| formula | theory | remark | ρ (insulator) [g/cc] | high-frequency dielectric constant of the insulator |
|---|---|---|---|---|
| amorphous LaTaO₄/4H-SiC interface | DFT-r2SCAN | a learned potential made the glass | 6.990 | 4.053 |